Simulation summary

VCrP [Ima2]; r2SCAN meta-GGA; convex hull distance ΔE$_{hull}$: 15 meV atom⁻¹; cohesive energy E$_c$: 4.49 eV/atom; DOS at E$_F$: 0.56 per eV per atom; γ$_{band}$: 3.96 mJ/(mol K²); D$_{calc}$: 6.23 g cm⁻³